Formula, Symmetry, System, Functional, Result
NbI2F2, Immm, -, HSE06, computed band gap 2.78 eV
Ba₄AgAuO₆, No. 63, -, r2SCAN + spin-orbit coupling, valence spin splitting 0.00 meV; valence spin splitting coefficient α 0.00 eV Å; conduction spin splitting 0.00 meV; conduction spin splitting coefficient α 0.00 eV Å
CdInAsS, No. 160, "Tb(Cd), in the growth that favours it most", r2SCAN+rVV10 with HSE06 band edges, formation energy with Fermi level in mid gap 1.12 eV
Sm2US5, Pnma, at 300 K, r²SCAN, lattice thermal conductivity within one 100 nm grain (a) 1.4 W/(m K); lattice thermal conductivity within one 100 nm grain (b) 1.7 W/(m K); lattice thermal conductivity within one 100 nm grain (c) 1.6 W/(m K)